## SnHgSe2, sheet, two layers, parallel, Se over a hollow
rVV10 results
bilayer binding energy: 0.349 J m-2

## silicon disulfide, 2D sheet, bilayer, 180° twist, S on top of S
PBEsol+D3(BJ) results
bilayer binding energy: 0.345 J m-2

## nickel dioxide, 2D sheet, bilayer, parallel stacking, O over Ni
LDA results
bilayer binding energy: 0.161 J m-2